r²SCAN+rVV10 with HSE06 band edges predicts that the GaP(110)/BiAlO<sub>3</sub>(11-20) heterojunction has a valence offset (film less substrate) of 2.21 eV and a conduction offset (film less substrate) of 0.745 eV.
r²SCAN+rVV10 with HSE06 band edges predicts that the rhombohedral LaAlO<sub>3</sub>(0001)/Sr<sub>2</sub>Ge(100) heterojunction has a valence offset (film less substrate) of -4.87 eV and a conduction offset (film less substrate) of -0.413 eV.
r²SCAN+rVV10 with HSE06 band edges predicts that the Bi<sub>2</sub>O<sub>2</sub>S(110)/Ba<sub>3</sub>Nb<sub>2</sub>O<sub>8</sub>(01-12) heterojunction has a valence offset (film less substrate) of 2.22 eV.
r²SCAN+rVV10 with HSE06 band edges gives the MgO(100)/Ca<sub>2</sub>Si(100) heterojunction a valence offset (film less substrate) of -4.34 eV and a conduction offset (film less substrate) of 1.68 eV.
r²SCAN+rVV10 with HSE06 band edges predicts that P4/nmm LaCuOSe(100) on Cmce LaOS(201) has a valence offset (film less substrate) of 0.213 eV and a conduction offset (film less substrate) of 0.324 eV.
r²SCAN+rVV10 with HSE06 band edges predicts that the MgGeO<sub>3</sub>(110)/RbLaSe<sub>2</sub>(0001) heterojunction has a valence offset (film less substrate) of -4.18 eV and a conduction offset (film less substrate) of -2.47 eV.
r²SCAN+rVV10 with HSE06 band edges gives the rhombohedral MoS<sub>2</sub>(0001)/ScN(100) heterojunction a valence offset (film less substrate) of -0.76 eV and a conduction offset (film less substrate) of -0.28 eV.
r²SCAN+rVV10 with HSE06 band edges predicts that the BiFeO<sub>3</sub>(11-20)/SiGe(110) heterojunction has a valence offset (film less substrate) of -2.70 eV and a conduction offset (film less substrate) of -0.33 eV.
r²SCAN+rVV10 with HSE06 band edges predicts that I41/a SrWO4(001) on F-43m GaAs(110), fit 2 has a valence offset (film less substrate) of -3.81 eV and a conduction offset (film less substrate) of 0.838 eV.
r²SCAN+rVV10 with HSE06 band edges gives the MgO(100)/AgInTe<sub>2</sub>(001) heterojunction a valence offset (film less substrate) of -0.781 eV and a conduction offset (film less substrate) of 5.12 eV.
r²SCAN+rVV10 with HSE06 band edges gives I-42d MgGeP2(001) on P4/nmm SnO(001) a valence offset (film less substrate) of -0.841 eV and a conduction offset (film less substrate) of 1.00 eV.
r²SCAN+rVV10 with HSE06 band edges predicts that the Al<sub>5</sub>C<sub>3</sub>N(0001)/RbTmS<sub>2</sub>(0001) heterojunction (remark: 4f levels left out) has a valence offset (film less substrate) of -2.25 eV and a conduction offset (film less substrate) of -3.13 eV.